Simulation summary

compound  symmetry  method  remark  result
CoPtNi₃  I4mm  TM  another spin order may be lower  net magnetic moment 3.96 μB per formula unit
Hg₂VO₃  P1̄  DFT (r2SCAN)  -  net magnetic moment 0.00 μB per formula unit
Nb₂Co  I4/mmm  r²SCAN+SOC  another spin order may be lower  magnetic moment per formula unit 1.27 μB
Lu8CrGe3O20  P1  DFT (r2SCAN)  the magnetic order is undecided  net magnetic moment 2.00 μB per formula unit
Ca₃TlBi₂  Immm  r²SCAN+rVV10  -  total magnetic moment 0.00 μB per formula unit
NiNbTe₂  Pmna  DFT (r2SCAN)  -  net moment per formula unit 0.00 μB
Co₅Al  Amm2  DFT (PBEsol)  another spin order may be lower  magnetic moment 6.77 μB per formula unit
Sc₂Hf₂O₇  Amm2  DFT (r2SCAN)  -  total spin moment 0.00 μB/formula unit
Ta₂Zn₃Al₁₄Ge  I4/mmm  DFT (r2SCAN)  -  magnetic moment per formula unit 0.00 μB
C₁₈H₂₀MnN₄O₈  P1̄  r²SCAN+rVV10  -  total magnetic moment per formula unit 5.00 μB
Hf₆Cu₇Zn₁₆  Fm3̄m  DFT (r2SCAN)  -  total spin moment 0.00 μB per formula unit
YCo₃B₂  P6/mmm  r²SCANh  in its own antiferromagnetic order  net magnetic moment 0.00 μB per formula unit
LuPO₄  Cmcm  DFT (r2SCAN)  -  net magnetic moment 0.00 μB/formula unit
VCo₃Ni₄  I4/mmm  DFT (r2SCAN)  -  total magnetic moment 5.55 μB/formula unit
CoPdNi₄  C2/m  DFT (LDA)  another spin order may be lower  net magnetic moment 4.53 μB per formula unit
YPu₃O₈  R3̄m  r²SCAN+U  -  total magnetic moment 11.00 μB per formula unit
Ti₄NbGa₃  I4/mcm  hybrid DFT (HSE06)  -  magnetic moment 3.00 μB per formula unit
Ba₂Mn₃Sb₂O₂  I4/mmm  DFT (r2SCAN)  -  magnetic moment 0.00 μB/formula unit
TiFe₄Zn  F4̄3m  DFT (r2SCAN)  -  net magnetisation per formula unit 7.6 μB
Co₈Fe₅RuNi₂  Fmm2  hybrid DFT (HSE06)  another spin order may be lower  total spin moment 33.09 μB per formula unit
ThRu₂Si₂  I4/mmm  rev-vdW-DF2  -  total magnetic moment 0.00 μB per formula unit
Li₂Ni₂(SO₄)₃  C2/c  r²SCAN+U  -  net magnetic moment 0.00 μB per formula unit
cubic perovskite SrCrO3  Pm-3m  r²SCAN+U  -  magnetic moment 0.00 μB per formula unit
La₂Fe₂Si₂N  C2/m  DFT (r2SCAN)  -  magnetic moment 0.00 μB per formula unit